Calculated properties

BaAl2SiTe6 [P1] by r2SCAN meta-GGA => volumetric mass density 4.72 g/cm³, formation energy with respect to competing phases 35 meV atom⁻¹, cohesive energy per atom 3.50 eV per atom
V2TaNbC4 [P4/mmm] by DFT (PBEsol) => volumetric mass density 8.790 g/cm³, average nearest-neighbor distance 2.142 angstrom, a-axis length 3.052 angstrom, cell parameter along the c axis 8.594 angstrom, average distance from the V site to its 6 nearest neighbors 2.155 angstrom